Compound & Space group & Case & Functional & Remark & Result \\
\hline
4H-SiC & - & migration of the Zr interstitial, net charge +4 & r²SCAN & this method missed its lab check & energy barrier for diffusion within the (0 0 1) plane 1.76 eV \\
rutile TiO2 & - & migration of the Y_Ti–v_Ti pair, net charge -5 & r²SCAN & The guest and the vacancy have formal charges of one sign, so they may repel, and be kept together only by the definition; this method missed its lab check & Em along [0 0 1] 2.10 eV \\
diamond-cubic Ge & - & migration of the Ni interstitial, net charge 0 & RPA+ on HSE06's orbitals & The program warned of gap_may_close & three-dimensional diffusion barrier 0.30 eV \\
corundum Al2O3 & R-3c, rhombohedral & migration of the Ru interstitial, singly positive, unpaired electrons: 1 & r²SCAN & - & migration energy barrier Em parallel to the (0 0 1) plane 2.81 eV; upper bound on the 3D migration barrier 2.85 eV \\
BeP2 & C2/c & Be migration by the vacancy mechanism, charge: 2, path: the easiest & HSE06 on a learned potential's paths & - & diffusion energy barrier 2.45 eV \\
BiCuOTe & P4/nmm & Cu migration by the interstitial mechanism, charge: 1, path: the easiest & r2SCAN on a learned potential's paths & - & diffusion energy barrier 0.10 eV \\
BiSbTe3 & P2/m & Te migration by the vacancy mechanism, charge: -2, path: the easiest & r2SCAN+rVV10 on a learned potential's paths & - & diffusion energy barrier 1.16 eV \\
In & I4/mmm & In migration by the vacancy mechanism, path: the easiest & r2SCAN on a learned potential's paths & - & diffusion energy barrier 0.18 eV \\
AlAs & F-43m & K migration by the interstitial mechanism, zinc-blende, charge +1 & HSE06 & - & three-dimensional migration energy 1.16 eV \\
zinc-blende BAs & - & migration of the Mg interstitial, doubly positive & r²SCAN & this method missed its lab check & three-dimensional diffusion barrier 2.10 eV \\
Ag2GeS3 & Cmc21, orthorhombic & migration of the Ag vacancy, ion charge: 1, path: the easiest & HSE06 on a learned potential's paths & - & diffusion energy barrier 0.31 eV \\
diamond-cubic Si & - & migration of the B_Si–v_Si pair, singly negative, unpaired electrons: 2 & CCSD(T) embedded in RPA+ & The program warned of lost_moment; The region's orbitals weren't clearly set apart from the rest in both structures, so the two regions may not be alike; this method missed its lab check & three-dimensional diffusion barrier 2.02 eV \\
InGaZnO4 & P2/m & Fe migration by the interstitial mechanism, ordered crystalline, charge +3, unpaired electrons: 5 & r²SCAN & - & Em along [0 1 0] 1.21 eV; upper bound on the migration barrier in the (0 0 1) plane 1.75 eV \\
SnAsTe3 & R3m, rhombohedral & migration of the Te interstitial, path: the easiest & r2SCAN+rVV10 on a learned potential's paths & - & diffusion energy barrier 0.50 eV \\
polar orthorhombic HfO2 & - & migration of the In_Hf–v_Hf pair, net charge -5 & r²SCAN & The guest and the vacancy have formal charges of one sign, so they may repel, and be kept together only by the definition; The r2SCAN search in 96 sites also met a path whose top is at only about 2.2 eV; this method missed its lab check & energy barrier for diffusion within the (0 1 0) plane 2.73 eV \\
zinc-blende GaAs & - & migration of the H interstitial, singly negative & RPA+ on HSE06's orbitals & - & three-dimensional diffusion barrier 0.99 eV \\
WS2 & - & N migration by the interstitial mechanism, bulk 2H, charge 0, unpaired electrons: 1 & RPA+ on r2SCAN's orbitals & The program warned of lost_moment; this method missed its lab check & energy barrier for diffusion within the (0 0 1) plane 2.88 eV \\
bulk 2H-MoS2 & - & migration of the Na interstitial, singly positive & CCSD(T) embedded in RPA+ & r2SCAN's barrier changed by -0.16 eV from the smaller supercell to the larger, so it may not be converged in the cell's size; The program warned of gap_may_close; this method missed its lab check & energy barrier for diffusion within the (0 0 1) plane 1.15 eV \\
Ga2O3 & - & S migration by the vacancy mechanism, β-phase, on O's site, paired with a vacancy of O, charge 0 & HSE06 & this method missed its lab check & Em along [0 1 0] 3.55 eV \\
wurtzite GaN & - & migration of the W interstitial, doubly positive, unpaired electrons: 2 & HSE06 & this method missed its lab check & energy barrier for diffusion within the (0 0 1) plane 1.10 eV \\
HfZr3O8 & P-1, triclinic & migration of the O vacancy, ion charge: -2, path: the easiest & r2SCAN on a learned potential's paths & - & diffusion energy barrier 0.76 eV \\
cubic BaZrO3 & Pm-3m & O migration by the vacancy mechanism, charge: -2, path: the easiest & HSE06 on a learned potential's paths & - & diffusion energy barrier 0.67 eV \\
zinc-blende ZnTe & F-43m, cubic & migration of the Ag interstitial, singly positive & r²SCAN & - & three-dimensional migration energy 0.25 eV \\
CdTe & - & Cl migration by the vacancy mechanism, zinc-blende, on Te's site, paired with a vacancy of Te, charge +3 & HSE06 & The guest and the vacancy have formal charges of one sign, so they may repel, and be kept together only by the definition; The lowest form's or the saddle's largest moves, in the smaller cell and then in HSE06, add up to over 0.8 Å, so HSE06's value is less sure; this method missed its lab check & three-dimensional diffusion barrier 1.09 eV \\
bixbyite Y2O3 & - & migration of the C interstitial, doubly negative & HSE06 & this method missed its lab check & Em along [0 1 0] 1.78 eV \\
bixbyite Sc2O3 & Ia-3, cubic & migration of the Li interstitial, singly positive & r²SCAN & - & three-dimensional migration energy 0.52 eV \\
La3CuSiSe7 & P63, hexagonal & migration of the Cu vacancy, ion charge: 1, path: the easiest & r2SCAN+rVV10 on a learned potential's paths & - & diffusion energy barrier 0.57 eV \\
rutile GeO2 & - & migration of the F interstitial, singly positive & r²SCAN & this method missed its lab check & Em along [1 -1 0] 1.63 eV \\
TbGa2 & P6/mmm, hexagonal & migration of the Ga interstitial, path: the easiest & r2SCAN on a learned potential's paths & - & diffusion energy barrier 0.41 eV \\
orthorhombic MnCoSi & - & migration of the Co interstitial, path: the easiest & r2SCAN on a learned potential's paths & - & diffusion energy barrier 0.96 eV \\
LaY3O6 & Ia-3 & La migration by the interstitial mechanism, charge: 3, path: the easiest & r2SCAN on a learned potential's paths & - & diffusion energy barrier 1.04 eV \\
monoclinic ZrO2 & - & migration of the N interstitial, triply positive & r²SCAN & this method missed its lab check & energy barrier for diffusion within the (1 0 0) plane 1.85 eV \\